compound  symmetry  case  functional  remark  result
HgAuBr3  Cm  -  AFQMC on cohesion (against r2SCAN+rVV10)  -  correction by AFQMC to the cohesive energy -0.10 eV per atom
Mg2SnSiN4  I-4  uniaxial strain ε = +1% along [001]  MACE-MPA-0 (machine-learned potential)  -  volume 13 Å³ per atom
Cr2O  P-3m1  -  DFT (r2SCAN)  not the ground state; doubtful  density 7.065 g/cm³; mean distance to the nearest neighbour 2.037 Å; lattice constant a 2.555 Å; lattice constant c 4.989 Å; mean distance from the Cr site to its 3 nearest neighbours 2.037 Å
Rh5Al6  Immm  -  DFT (r2SCAN)  -  resistivity times mean free path along worst axis 30.3 ×10⁻¹⁶ Ω m²
Y4InZn  P4/mmm  -  WC  -  volume 26 Å³ per atom
LaTa2O6  C2/m  -  DFT (r2SCAN)  -  elastic constant (C11) 182 GPa; elastic constant (C12) 56.4 GPa; elastic constant (C13) 102 GPa; elastic constant (C22) 444 GPa; elastic constant (C23) 84.5 GPa; elastic constant (C33) 242 GPa
AgIn2  Fm-3m  in the CuIn2 lattice  BEEF-vdW  -  lowest optical phonon at the zone centre (negative if imaginary) 124.8 cm⁻¹
Ba3(PSe4)(PO4)  P-1  -  hybrid DFT (HSE06)  -  electronic permittivity 4.23; refractive index 2.06; birefringence 0.106; reflectance below the gap 0.120; electronic polarisability 37.2 Å³ per formula unit
CaYCuSe3  Cmcm  -  DFT (r2SCAN)  -  electron Frohlich coupling 1.72; electron polaron binding 48 meV; electron polaron mass 1.1 m_e; hole Frohlich coupling 1.66; hole polaron binding 47 meV; hole polaron mass 1.1 m_e
cobalt phosphoselenide (CoPSe)  Pbca  H interstitial  r2SCAN with HSE06 band edges  -  transition level above valence band (+1/0) 1.43 eV; transition level below conduction band (+1/0) 0.04 eV
LaThN2I  P2_1/m  -  r2SCAN+rVV10  -  field gradient Vzz (La) 14.9 ×10²¹ V/m²; field gradient's asymmetry (La) 0.20; quadrupole coupling size (La) 74.4 MHz; highest NQR line (La) 15.9 MHz; field gradient Vzz (Th) 45.1 ×10²¹ V/m²; field gradient's asymmetry (Th) 0.08
LaNiSn  Pnma  -  DFT (r2SCAN)  -  mean Bader basin volume (La) 23.0 Å³; mean Bader basin volume (Ni) 18.0 Å³; mean Bader basin volume (Sn) 26.3 Å³
TiTa2O6  P4_2/mnm  -  DFT (r2SCAN)  -  net moment 0.0 μB per atom
Ta5VRu6  Immm  -  DFT (r2SCAN)  -  sizes of spin moments (with spin-orbit coupling, V) 1.31 μB
Pb2(CO3)Cl2  P4/mbm  -  DFT (r2SCAN)  -  field gradient Vzz (Pb) -21.7 ×10²¹ V/m²; field gradient's asymmetry (Pb) 0.17; field gradient Vzz (C) 2.89 ×10²¹ V/m²; field gradient's asymmetry (C) 0.14
Tl2BiNpS4  P2/m  -  r2SCAN+rVV10  -  electrons per atom (filled shells, Tl 6s) 1.9; electrons per atom (filled shells, Tl 6p) 0.9; electrons per atom (filled shells, Bi 6s) 2.0; electrons per atom (filled shells, Bi 6p) 2.1
Ni2ZnIn2  Immm  -  DFT (r2SCAN)  -  unscreened plasma energy of free electrons 6.27 eV; least unscreened plasma energy over polarisations 4.82 eV; lowest plasmon 13.14 eV; plasmonic quality −ε1/ε2 at 633 nm 0.03; sunlight absorbed by an opaque piece 39 %; daylight through a 10 nm film 29 %
TiTaCrIr  F-43m  -  DFT (r2SCAN)  -  volume 15 Å³ per atom
HfOSe  P4/nmm  -  MS0  -  volume 14 Å³ per atom
ordered Ta1.5Nb1.5Rh  R32  -  DFT (r2SCAN)  -  reflectance (450 nm) 67 %; reflectance (550 nm) 66 %; reflectance (633 nm) 65 %; reflectance (650 nm) 66 %
C6H6CuN5  Pmmn  -  r2SCAN+rVV10  -  vibrational free energy (50 K) 177 meV/atom; vibrational free energy (100 K) 174 meV/atom; vibrational free energy (200 K) 164 meV/atom; vibrational free energy (298 K) 148 meV/atom; vibrational free energy (600 K) 75 meV/atom; vibrational free energy (1000 K) -63 meV/atom
Li4CoAlO6  C2  -  r2SCAN+U  -  volume 8 Å³ per atom
B-Ta2O5  C2/c  As on Ta's site  DD-RSH-CAM  -  transition level above valence band (+2/+1) 1.08 eV; transition level below conduction band (+2/+1) 4.62 eV; transition level above valence band (+1/0) 1.89 eV; transition level below conduction band (+1/0) 3.82 eV; transition level above valence band (0/-2) 3.65 eV; transition level below conduction band (0/-2) 2.05 eV
CoSi2(110)/BiGaO3(001)  -  -  r2SCAN+rVV10 with HSE06 band edges  this method failed a lab check: a barrier's change between two metals on one substrate  electron barrier 0.81 eV; hole barrier 2.13 eV